Within DFT (r2SCAN), P2 S4 Sr1 Y5 in P-3m1 is found to have a transparency bandwidth above the lowest plasmon energy of 0.46 eV, a width of the photon-energy range with indefinite permittivity of 0.00 eV, a chroma C* of 31, a color coordinate L* of 35, an a* of 18 and a b* (yellowness/blueness) of -25.